Computed values

1. 2H-WSe2, Cu dopant on a W site (CuW), in the growth that favours it most: r2SCAN+rVV10 with HSE06 band edges defect formation energy at mid-gap 3.12 eV
2. Hf3Os2Tl [P4/mmm, no. 123]: DFT-r2SCAN B_0 141 GPa
3. MoSi [Pnma, no. 62]: AM05 (remark: doubtful: it includes the strain energy of another functional's geometry) ΔH_f -0.33 eV atom⁻¹
4. Mg3Zr5 [Pmm2]: DFT-r2SCAN ΔH_f 0.04 eV atom⁻¹
5. SrAlF5 [P21/c, no. 14], O dopant on a F site (OF), site 4e at 0.37 0.01 0.78: r2SCAN with HSE06 band edges ZPL position for electron capture by a center of charge 0 5.58 eV, Franck-Condon shift d_FC for capture of an electron by a center of charge 0 2.17 eV, mean phonon energy ħω for electron capture at q = 0 60 meV, lower-bound Huang-Rhys factor for capture of an electron by the defect with charge 0 35.9, classical ΔE_b for nonradiative electron capture at charge 0 1.34 eV, peak emission energy E_em for electron capture at charge 0 (if radiative) 3.41 eV
6. Yb6NbO12 [R-3, no. 148]: DFT-PBEsol lowest zone-center optical phonon frequency (negative if imaginary) 93.07 1/cm
7. ordered YSe1.75S0.25 [P1, no. 1]: DFT-r2SCAN C45 -0.6 GPa, C46 0.1 GPa, C56 1.3 GPa
8. ordered ZnSnAs0.5P1.5 [C2, no. 5]: r2SCAN with spin–orbit coupling (remark: The undoped crystal's own electrons and holes change the coefficient by 10 μV/K or more up to 10¹⁸ per cm³ at 900 K, and the second set's often at heavier doping and lower temperature too. Those values hang on the gap, and on giving electrons and holes the same relaxation time. r2SCAN usually makes a gap too narrow. HSE06 gives these bands a gap of 1.37 eV) intrinsic carrier density at 600 K 9.1e+14 cm⁻³, intrinsic carrier density at 900 K 5.9e+16 cm⁻³
9. 1T-PtSe2, +1.5% uniaxial strain along [11-20]: DFT (LDA) (remark: doubtful: it relaxed to a cell whose proportions differ from the given one's by over 8%) DOS within ~0.2 eV of E_F 0.276 states/eV per atom, mean Fermi velocity ⟨v_F⟩ 4.767 10⁵ m/s, E_strain 1.977 meV atom⁻¹, longitudinal stress in uniaxial tension (+) or compression (−) 2.230 GPa
10. MgSc2Se4 [I-42d]: DFT-r2SCAN calculated density 4.30 g/cm^3
11. Ru3Ir5 [Pmm2, no. 25], Mössbauer signal from 193Ir nuclei: DFT-r2SCAN mean IS (vs. metallic Ir) 0.24 mm/s
12. Au3Zn on GaP(110): r2SCAN with HSE06 band edges (remark: this method failed its lab check) n-type barrier height 1.56 eV, p-type barrier height 0.68 eV
13. Ce3EuO4Cl4 [Pmm2, no. 25]: r2SCAN+U distance between the nearest cerium and oxygen atoms 2.29 angstrom, distance between the nearest europium and oxygen atoms 2.39 angstrom, distance between the nearest europium and chlorine atoms 3.10 angstrom, distance between the nearest cerium and chlorine atoms 3.14 angstrom
14. CuWO3 [P-62m, no. 189]: DFT-r2SCAN calculated density 7.98 g/cm^3, formation energy with respect to competing phases 261 meV atom⁻¹, cohesive energy per atom 5.67 eV atom⁻¹, N(E_F) 0.20 per eV per atom
15. Cu2Ga2Sn [P-3m1, no. 164]: DFT-r2SCAN atomic volume 17.4 A^3/atom
16. AgScSnS4 [Imma, no. 74]: r2SCAN with spin–orbit coupling (remark: The undoped crystal's own electrons and holes change the coefficient by 10 μV/K or more up to 10¹⁹ per cm³ at 600 K and up to 10²⁰ at 900 K, and the second set's often at heavier doping and lower temperature too. Those values, of which some even have their sign reversed, hang on the gap, and on giving electrons and holes the same relaxation time. r2SCAN usually makes a gap too narrow. HSE06 gives these bands a gap of 0.92 eV) thermopower of the undoped material at room temperature assuming DOS-proportional scattering -609 μV/K, thermopower of the undoped material at 600 K assuming DOS-proportional scattering -308 μV/K, thermopower of the undoped material at 900 K assuming DOS-proportional scattering -206 μV/K
17. ScTi2N3 [Immm]: DFT-r2SCAN calculated density 5.05 g/cm^3, formation energy with respect to competing phases 18 meV atom⁻¹, cohesive energy per atom 6.63 eV atom⁻¹, N(E_F) 0.34 per eV per atom
18. K4Au4SnSi [C2]: DFT-r2SCAN DOS within ~0.2 eV of E_F 0.228 states/eV per atom
19. Bi4Te3(10-11) with a NdS2(100) overlayer: r2SCAN+rVV10 interface separation energy 0.37 J/m^2, shortest interatomic distance across the interface 2.96 angstrom, interface dipole (ID) 0.41 eV
20. Hf2Ni2Bi [P4/mbm, no. 127]: DFT-r2SCAN position of the reflectivity dip 490 nm, reflectivity at the bottom of the spectral dip 50 %
21. La6SiSe3S2 [C2/m, no. 12], (100) surface plane, La2SeS-terminated, with La2SiSe beneath: r2SCAN+rVV10 tensile surface stress τ averaged over in-plane directions 1.2 N/m
22. Ga2Al2N3As [P3m1, no. 156], +3% biaxial strain in the (0001) plane: DFT-r2SCAN lowest zone-center optical phonon frequency (negative if imaginary) 69.67 1/cm
23. BaCu2S2 [I4/mmm]: DFT-r2SCAN average electron effective mass 0.33 m₀
24. HfZr2NiIr2Ga3 [Amm2], 193Ir Mössbauer spectrum: DFT-r2SCAN Ir isomer shift relative to Ir metal 1.37 mm/s